First-principles data

Task: estimate the HSE06 result for GaB4As4Sb [Imm2].
Answer: unit-cell volume 321.9 Å³ and number of atoms in the cell 20

Task: estimate the PET-MAD-S 1.6+D3(BJ) (machine-learned potential) result for Mg2Hg4SSe5 [P3m1, No. 156].
Answer: unit cell volume (12 atoms) 330.9 Å³

Q: What does PET-MAD-S 1.6 (machine-learned potential) give for GePb2C2Sn [P3m1, No. 156]?
A: The cell volume is 129.5 Å³, the number of formula units Z is 1 and the volume per atom is 21.59 Å³.

Q: What does PBEsol give for GaSc2BN4 [P3m1, No. 156]?
A: The unit-cell volume (8 atoms) is 92.67 Å³.

Task: estimate the r²SCAN result for Mg2HfZr2 [I4/mmm, No. 139].
Answer: cell volume V 226.9 Å³ and number of atoms in the cell 10

Q: What does r²SCAN give for ScTaIr2SnTe [P-4m2, No. 115]?
A: The volume of the unit cell is 122.1 Å³ and the number of formula units Z is 1.

Task: estimate the r²SCAN result for Hf2TaMoGe2 [Pmc2_1, No. 26].
Answer: volume of the conventional unit cell 210.1 Å³, number of atoms in the cell 12 and volume per atom 17.51 Å³

Task: estimate the r²SCAN result for Co2ZrGe2 [I4/mmm].
Answer: conventional cell volume 143.7 Å³, number of atoms in the cell 10 and volume per atom 14.37 Å³

Q: What does SCAN+rVV10 give for TlMgSbBr6 [P-31c]?
A: The unit cell volume (Z = 2) is 607.0 Å³ and the volume per atom is 33.72 Å³.

Q: What does MS-B86bl give for CaCdPH [P63mc]?
A: The unit cell volume (Z = 2) is 156.5 Å³.

Q: What does r²SCAN give for InBNP [P3m1, No. 156]?
A: The unit-cell volume is 55.55 Å³ and the number of formula units Z is 1.

Q: What does rVV10 give for Li2H6PtO6 [P-3, No. 147]?
A: The unit cell volume (Z = 1) is 113.7 Å³ and the volume per atom is 7.581 Å³.

Task: estimate the r²SCAN result for TiGaAl2 [P4/mmm, No. 123].
Answer: unit cell volume (4 atoms) 61.16 Å³

Task: estimate the HSE12s+SOC result for HfNb2N [P4/nmm, No. 129].
Answer: unit-cell volume (8 atoms) 119.9 Å³ and volume per atom 14.98 Å³

Task: estimate the HSE06+D3 result for CdGaAlTe4 [I-4, No. 82].
Answer: unit cell volume (14 atoms) 427.8 Å³

Task: estimate the r2SCAN+rVV10 result for Tl3HoSc2Se6 [C2/m, No. 12].
Answer: unit cell volume (Z = 2) 635.3 Å³ and volume per atom 26.47 Å³

Q: What does r²SCAN give for MoGa2B [Cmcm, No. 63]?
A: The unit cell volume is 203.7 Å³, the number of atoms in the cell is 16 and the volume per atom is 12.73 Å³.

Q: What does PBE0 give for NaBa17Ca9O27 [Cm, No. 8]?
A: The unit cell volume (108 atoms) is 1981 Å³.

Q: What does rVV10 give for SnReSe4 [C2/m, No. 12]?
A: The cell volume V is 293.8 Å³ and the number of atoms in the cell is 12.

Task: estimate the r2SCAN+rVV10 result for (NO2)BF4 [P2_1/c, No. 14].
Answer: volume of the unit cell (32 atoms) 376.3 Å³ and volume per atom 11.76 Å³

Q: What does MACE-MPA-0 (machine-learned potential) give for La2CuSi [P4/mmm, No. 123]?
A: The cell volume (Z = 1) is 99.82 Å³.

Q: What does r2SCAN+D4 give for HfTeSe [P2_1/m, No. 11]?
A: The unit cell volume is 175.5 Å³ and the number of atoms in the cell is 6.

Q: What does r²SCAN give for VW2GaB4 [Pmmm]?
A: The unit cell volume (Z = 1) is 79.04 Å³.

Q: What does PBEsol give for zinc-blende ZnO?
A: The unit cell volume (Z = 4) is 94.27 Å³.

Task: estimate the PBE result for MgLaHg2 [Fm-3m].
Answer: cell volume 412.7 Å³, number of atoms in the cell 16 and volume per atom 25.79 Å³

Task: estimate the r²SCAN result for Sc2Sb2SeS [P4mm].
Answer: cell volume 134.9 Å³, number of atoms in the cell 6 and volume per atom 22.49 Å³

Task: estimate the PET-OMat-S (machine-learned potential) result for InGaS3 [R3c, No. 161].
Answer: volume of the conventional unit cell (hexagonal axes, 30 atoms) 624.6 Å³ and volume per atom 20.82 Å³

Task: estimate the r²SCAN result for KCdWNbO6 [F-43m, No. 216].
Answer: cell volume V 499.0 Å³, number of atoms in the cell 40 and volume per atom 12.47 Å³

Task: estimate the MACE-MPA-0 (machine-learned potential) result for TiTaSiGe [Pmmn].
Answer: unit cell volume (8 atoms) 127.1 Å³

Q: What does r2SCAN+D3(BJ) give for Sn5CdO6 [P4mm, No. 99]?
A: The unit-cell volume is 205.4 Å³, the number of formula units Z is 1 and the volume per atom is 17.11 Å³.

Q: What does r²SCAN give for Ga6B [Pm-3m, No. 221]?
A: The cell volume V (42 atoms) is 745.9 Å³.

Task: estimate the PBEsol result for Y4InS3 [I4/mmm].
Answer: unit-cell volume 360.0 Å³ and number of formula units Z 2